{"formula": "RbC₉", "sg": "Cmme", "xc": "DFT-r2SCAN", "crystallographic density D_x [g/cc]": 2.49, "decomposition energy ΔE_d (compound minus competing phases) [meV/atom]": 0, "cohesive energy E_c [eV atom⁻¹]": 6.98, "total DOS at the Fermi energy [per eV per atom]": 0.19}
{"formula": "BaTiN2", "sg": "P4/nmm", "xc": "DFT-r2SCAN", "crystallographic density D_x [g/cc]": 5.54, "cohesive energy E_c [eV atom⁻¹]": 5.59}
{"formula": "InGa3Al2P6", "sg": "Cm", "xc": "DFT-HSE06", "crystallographic density D_x [g/cc]": 3.668, "⟨d_NN⟩ [Å]": 2.376, "length of lattice vector a [Å]": 20.37, "b-axis length [Å]": 3.915, "c-axis lattice parameter [Å]": 6.785, "lattice angle β of the conventional cell [°]": 109.4}
{"formula": "melt-quenched amorphous Nb₀.₅Hf₀.₂₅La₀.₂₅Ox", "xc": "r²SCAN+rVV10", "remark": "a learned potential made the glass", "mass density ρ_m [g/cc]": 6.10}
{"formula": "LiAl7", "sg": "Fm-3m", "xc": "DFT-r2SCAN", "crystallographic density D_x [g/cc]": 2.54, "decomposition energy ΔE_d (compound minus competing phases) [meV/atom]": 14, "cohesive energy E_c [eV atom⁻¹]": 3.37, "total DOS at the Fermi energy [per eV per atom]": 0.35}
{"formula": "KLa2Te3", "sg": "P63/mmc", "xc": "DFT-PBEsol", "crystallographic density D_x [g/cc]": 5.42, "decomposition energy ΔE_d (compound minus competing phases) [meV/atom]": 10, "total DOS at the Fermi energy [per eV per atom]": 0.35}
{"formula": "melt-quenched amorphous silicon titanium oxide (Ti/(Si+Ti) = 0.09)", "xc": "r²SCAN+rVV10", "remark": "a learned potential made the glass", "mass density ρ_m [g/cc]": 2.34}
{"formula": "BaCa2Au", "sg": "Cmcm", "xc": "DFT-r2SCAN", "crystallographic density D_x [g/cc]": 4.55}
{"formula": "BaSrGa4", "sg": "F-43m", "xc": "DFT-r2SCAN", "crystallographic density D_x [g/cc]": 5.851, "⟨d_NN⟩ [Å]": 3.099, "length of lattice vector a [Å]": 8.301, "average nearest-neighbor distance at the 6-coordinate Ga site [Å]": 2.935}
{"formula": "GaCsGeBrCl₅", "sg": "P1", "xc": "DFT-PBEsol", "crystallographic density D_x [g/cc]": 3.038, "⟨d_NN⟩ [Å]": 2.519, "length of lattice vector a [Å]": 6.480, "b-axis length [Å]": 6.727, "c-axis lattice parameter [Å]": 7.612, "average nearest-neighbor distance at the 7-coordinate Cs site [Å]": 3.546}
{"formula": "Sc₄AsSe₄", "sg": "C2/m", "xc": "DFT-r2SCAN", "crystallographic density D_x [g/cc]": 4.689, "⟨d_NN⟩ [Å]": 2.695, "length of lattice vector a [Å]": 12.82, "b-axis length [Å]": 3.852, "c-axis lattice parameter [Å]": 9.464, "lattice angle β of the conventional cell [°]": 120.1}
{"formula": "ScWMoO6", "sg": "P-31c", "xc": "r²SCAN+U", "crystallographic density D_x [g/cc]": 6.66}